- potarite (PdHg) [P4/mmm]: r2SCAN+rVV10 formation energy -0.26 eV per atom; vs experiment: formation enthalpy -11.3 kcal/mol
- BaHgO$_{2}$ [P6$_{3}$/mmc]: r²SCAN formation energy -1.75 eV per atom
- AcBi$_{3}$Fe$_{4}$O$_{12}$ [Pm]: r2SCAN+U formation energy -1.84 eV per atom
- Na$_{4}$MgNi$_{3}$O$_{8}$ [R-3m]: r²SCAN formation energy -1.60 eV per atom
- Ba$_{2}$ZnSe$_{3}$ [Pnma]: r2SCAN+rVV10 formation energy -1.89 eV per atom
- GeSb$_{2}$STe$_{3}$ [R3m]: LDA formation energy -0.14 eV per atom
- Cd2NiWO6 [R-3]: r2SCAN+U formation energy -1.68 eV per atom
- Cu$_{3}$FeO$_{4}$ [P2$_{1}$/m]: r²SCAN formation energy -0.93 eV per atom
- MgNiF4 [Cmmm]: r²SCAN formation energy -3.04 eV per atom
- Li$_{3}$NbS$_{4}$ [P-43m]: r2SCAN+D3 formation energy -1.27 eV per atom
- TlCu2PtO4 [I4/mmm]: r2SCAN+rVV10 formation energy -0.75 eV per atom
- KBe$_{2}$P$_{2}$ [I4/mmm]: r²SCAN formation energy -0.45 eV per atom
- BaCuBi [P6$_{3}$/mmc]: r²SCAN formation energy -0.68 eV per atom
- AgCdAl$_{8}$ [R3m]: r²SCAN formation energy 0.02 eV per atom
- ScRh$_{4}$PtP [P4/mmm]: r²SCAN formation energy -0.78 eV per atom
- HfZrC$_{2}$ [R-3m]: r²SCAN formation energy -1.10 eV per atom
- CsLiBeCl$_{4}$ [I-4]: r2SCAN+rVV10 formation energy -2.02 eV per atom
- BaAl$_{2}$S$_{4}$ [Cccm]: r²SCAN formation energy -1.74 eV per atom
- K$_{2}$SrC$_{2}$O$_{6}$ [R-3m]: GGA-PBEsol formation energy -2.08 eV per atom
- CsSb$_{2}$I$_{7}$ [Fmm2]: r2SCAN+rVV10 formation energy -0.61 eV per atom
- TlBa$_{2}$BiO$_{6}$ [Fm-3m]: r²SCAN formation energy -1.84 eV per atom
- BaAl2Ge2 [I4/mmm]: GGA-PBE formation energy -0.41 eV per atom
- Ba$_{2}$MnNiO$_{6}$ [P4/mmm]: GGA-PBE formation energy -1.77 eV per atom
- LaV$_{2}$Ru$_{2}$Cu [Cmcm]: r2SCAN+rVV10 formation energy -0.26 eV per atom